DFT results

Formula  Symmetry  Method  Result
Mn5Ga2Al  I4/mmm  r²SCAN  elastic shear modulus 62 GPa
Rb2KMg2Cl7  I4/mmm  r2SCAN+rVV10  electron effective mass for density of states calculations 0.43 m₀; effective conduction band density of states (300 K) 7e+18 cm⁻³; energy separation to the next conduction band 0.45 eV; effective mass (holes) 5.4 m₀; hole DOS effective mass 11 m₀; 300 K effective density of valence-band states NV 8.9e+20 cm⁻³